Simulation summary

With MACE-MPA-0 (machine-learned potential), we obtain for LiCrAsCl (space group P3m1) a volume of the unit cell (4 atoms) of 73.09 Å³.
Calculations on Sc2Y (space group I4/mmm, #139) with GGA-PBEsol yield a volume of the unit cell (6 atoms) of 155.3 Å³.